Within DFT-HSE06, rhombohedral FeCrO3 (R3c) (temperature: 300) is found to have a 4-phonon scattering normalised by total scattering for heat-transporting modes at room temperature (phonon Boltzmann equation, HSE06 hybrid DFT) of 3.7 % and a HSE06 BTE mean free path Λ50 at 50% thermal conductivity accumulation at room temperature of 93.6 nm. Within DFT-HSE06, orthorhombic ZnMnSnN3 (C222) (temperature: 300) is found to have a 4-phonon scattering normalised by total scattering for heat-transporting modes at room temperature (phonon Boltzmann equation, HSE06 hybrid DFT) of 3.8 % and a HSE06 BTE mean free path Λ50 at 50% thermal conductivity accumulation at room temperature of 170.2 nm.